Simulation summary

SbLaO3 (R3m)
functional: HSE06
conventional cell volume (hexagonal axes): 314.6 Å³
number of atoms in the cell: 15

MnCoB (Amm2)
functional: r2SCAN
conventional cell volume (12 atoms): 115.4 Å³